{"formula": "YAlGe", "sg": "#187", "xc": "r2SCAN", "interband contribution to ε_2 at 3 eV": 14, "interband contribution to ε_2 at 5 eV": 9.0}
{"formula": "MnGeTe4", "sg": "#10", "xc": "r2SCAN+rVV10", "DOS at E_F with SOC [per eV per atom]": 0.50}
{"formula": "BaSrY2O5", "sg": "#2", "case": "under biaxial strain of -0.75% in the (001) plane", "xc": "r2SCAN", "E_strain [meV atom⁻¹]": 1.050, "⟨σ_∥⟩ (tension positive) [GPa]": -1.198}
{"formula": "ZnSnTeO6", "sg": "#150", "case": "evaluated at temperature T = 300 K", "xc": "r2SCAN", "ω at 50% κ_ph accumulation [cm-1]": 57, "ω at 90% κ_ph accumulation [cm-1]": 117}